[r2SCAN+rVV10 with HSE06 band edges] SnZnCuAgTe₄ (space group I4̄, no. 82), Tb at the Ag position, in the growth that favours it most (remark: further charges may be stable): formation energy with Fermi level at valence band top (charge +2) = 2.16 eV, formation energy with Fermi level at valence band top (charge 0) = 2.60 eV
[DFT (r2SCAN)] Ir₂GdSi₂ (space group P4/nmm, no. 129): formation energy = -1.12 eV per atom
[r2SCAN+U] T′-CuLa₂O₄ (space group I4/mmm, no. 139): density = 6.67 g/cm³, energy above competing phases = -20 meV/atom [experimental value: CuLa2O4 (Cmce): density 7.03 g/cm³ (single crystal, annealed in N2)]
[DFT (r2SCAN)] Mn₃Co₂S₈ (space group C2/m, no. 12): energy above hull = 56 meV/atom, cohesive energy = 3.97 eV/atom, density = 3.90 g/cm³
[r2SCAN+rVV10] PdInTe4 (space group C2/m): plasma frequency = 4.47 eV, rms Fermi velocity = 6.84 ×10⁵ m/s, resistivity times mean free path = 17.6 ×10⁻¹⁶ Ω m², lowest plasma frequency = 4.21 eV, highest plasma frequency = 4.89 eV, resistivity times mean free path along best axis = 15.4 ×10⁻¹⁶ Ω m²
[r2SCAN+U] CoSrLi₂O₄ (space group I4̄2m, no. 121): volume = 11.8 Å³ per atom
[DFT (r2SCAN)] Ga₆CuMg₂ (space group C2/m, no. 12): field gradient Vzz (Mg) = 0.82 ×10²¹ V/m², field gradient's asymmetry (Mg) = 0.22, quadrupole coupling size (Mg) = 3.94 MHz, highest NQR line (Mg) = 1.17 MHz, field gradient Vzz (Cu) = -0.91 ×10²¹ V/m², field gradient's asymmetry (Cu) = 0.04
[DFT (r2SCAN)] TaCaAsO₆ (space group P3̄1c, no. 163): field gradient Vzz (Ca) = -0.83 ×10²¹ V/m², field gradient's asymmetry (Ca) = 0.00, quadrupole coupling size (Ca) = 0.817 MHz, highest NQR line (Ca) = 0.175 MHz, field gradient Vzz (Ta) = 21.2 ×10²¹ V/m², field gradient's asymmetry (Ta) = 0.00
[vdW-DF3-opt1] Hf3SSe4Te (space group P3m1), +0.5% uniaxial strain along [11-20]: computed band gap = 0.00 eV
[r2SCAN + spin-orbit coupling] PtAsP (space group P2₁3, no. 198), mobile electrons (remark: The undoped crystal's own electrons and holes change the coefficient by 10 μV/K or more up to 10¹⁹ per cm³ at 900 K, and the second set's often at heavier doping and lower temperature too. Those values hang on the gap, and on giving electrons and holes the same relaxation time. r2SCAN usually makes a gap too narrow. HSE06 gives these bands a gap of 1.10 eV): Seebeck coefficient at 300 K (doping 1e+18 per cm³) = -402 μV/K, Seebeck coefficient at 300 K (doping 1e+19 per cm³) = -215 μV/K, Seebeck coefficient at 300 K (doping 1e+20 per cm³) = -81 μV/K, Seebeck coefficient at 300 K (doping 1e+21 per cm³) = -59 μV/K
[r2SCAN+rVV10] Cd₄HgSe₅ (space group R3m, no. 160): hole mass (in the ab plane) = 0.64 m_e, hole mass (along c) = 13 m_e
[r2SCAN+rVV10] SnUK₂Se₄ (space group P2/m, no. 10): mean electron effective mass = 7.80 electron masses
[DFT (r2SCAN)] Sn₂Ni₃As₂ (space group R3̄m, no. 166): states at the Fermi level per eV per atom of its element (Ni 3d) = 0.79, states at the Fermi level per eV per atom of its element (Sn 5s) = 0.11, states at the Fermi level per eV per atom of its element (Sn 5p) = 0.27, states at the Fermi level per eV per atom of its element (As 4s) = 0.011, states at the Fermi level per eV per atom of its element (As 4p) = 0.52
[DFT (r2SCAN)] UPa₂NaO₈ (space group F222, no. 22): magnetisation = 0.076 T
[DFT (LDA)] CsCaScF6 (space group P-6): mean electronic relative permittivity = 2.783, long-wavelength refractive index (mean over directions) = 1.668, birefringence (extraordinary less ordinary index) = 0.073, lowest optical phonon at the zone centre (negative if imaginary) = 80.58 cm⁻¹
[DFT (r2SCAN)] Ca₃Sr (space group C2/m, no. 12): elastic constant (C11) = 32.1 GPa, elastic constant (C12) = 5.6 GPa, elastic constant (C13) = 10.0 GPa, elastic constant (C22) = 29.3 GPa, elastic constant (C23) = 12.0 GPa, elastic constant (C33) = 26.3 GPa
[DFT (r2SCAN)] SnNa₂GeBr₆ (space group R3, no. 146) (remark: doubtful: this method may have relaxed the cell to another structure than the given one; without LO-TO splitting): highest zone-center phonon frequency = 211 cm⁻¹
[r2SCAN+U] FeBiSbO₆ (space group P312, no. 149), at 600 K: median free path (heat carriers) = 14 nm, median speed (heat carriers) = 2.7 km/s, median lifetime (heat carriers) = 4.8 ps
[DFT (r2SCAN)] KS₂AtO₈ (space group C2/m, no. 12): volume = 16.6 Å³ per atom
[WC] Cd₅S₄Se (space group Cm, no. 8) (remark: doubtful: it includes the strain energy of another functional's geometry): formation energy = -0.62 eV per atom
[r2SCAN+rVV10 with HSE06 band edges] C₆H₄Ag₂N₂O₅ (space group P2₁/c, no. 14), N vacancy, site 4e at 0.26 0.2 0.68, in equilibrium with the phases into which the crystal would decompose (remark: further charges may be stable): formation energy with Fermi level in mid gap = 0.87 eV
[hybrid DFT (HSE06)] Li2B2Se5 (space group C2/c): computed least direct gap = 2.70 eV, computed band gap with spin-orbit coupling = 2.46 eV
[DFT (r2SCAN)] FeMn₅Ta₆ (space group Immm, no. 71): sizes of spin moments (with spin-orbit coupling, Fe) = 1.32 μB
[r2SCAN+rVV10] C₈H₁₉NO₈ (space group P1̄, no. 2): volume = 7.7 Å³ per atom
[DFT (r2SCAN)] CdHg3Te4 (space group I-42m): volume = 35.4 Å³ per atom
[DFT (r2SCAN)] Au2CdGeS4 (space group Pmn21), +1.6% biaxial strain in the (100) plane, other dimensions held: energy relative to the unstrained cell = 1.733 meV/atom, mean in-plane stress, positive in tension = 0.810 GPa
[r2SCAN+rVV10] hexagonal AlN(101̄0) on tetragonal InPS₄(100): work of separation = 0.866 J/m², shortest distance across = 1.73 Å, interface dipole = -1.30 eV
[DFT (r2SCAN)] AlBiSr₂O₆ (space group P2₁/c, no. 14): electrons per atom (filled shells, Bi 6s) = 0.9, band centre from the valence band top (filled shells, Bi 6s) = -9.04 eV, electrons per atom (filled shells, Bi 6p) = 1.1, band centre from the valence band top (filled shells, Bi 6p) = -4.32 eV, electrons per atom (filled shells, Al 3p) = 0.7, band centre from the valence band top (filled shells, Al 3p) = -3.58 eV
[PET-MAD-S 1.6 (machine-learned potential)] Th₄N₄I₃Br (space group I4mm, no. 107) (remark: without LO-TO splitting): highest zone-center phonon frequency = 651 cm⁻¹
[DFT (r2SCAN)] ScAgZnSn (space group Pmmm): plasma frequency = 5.70 eV, rms Fermi velocity = 7.11 ×10⁵ m/s, resistivity times mean free path = 11.5 ×10⁻¹⁶ Ω m², lowest plasma frequency = 5.42 eV, highest plasma frequency = 6.01 eV, resistivity times mean free path along best axis = 9.87 ×10⁻¹⁶ Ω m²
[r2SCAN + spin-orbit coupling] BaTa2O6 (space group Pbam), holes: Seebeck coefficient at 600 K (doping 1e+18 per cm³) = 755 μV/K, Seebeck coefficient at 600 K (doping 1e+19 per cm³) = 557 μV/K, Seebeck coefficient at 600 K (doping 1e+20 per cm³) = 360 μV/K, Seebeck coefficient at 600 K (doping 1e+21 per cm³) = 174 μV/K
[r2SCAN + spin-orbit coupling] Zr₃PbO₈ (space group I4̄2m, no. 121), holes: Seebeck coefficient at 600 K (doping 1e+18 per cm³) = 859 μV/K, Seebeck coefficient at 600 K (doping 1e+19 per cm³) = 661 μV/K, Seebeck coefficient at 600 K (doping 1e+20 per cm³) = 463 μV/K, Seebeck coefficient at 600 K (doping 1e+21 per cm³) = 272 μV/K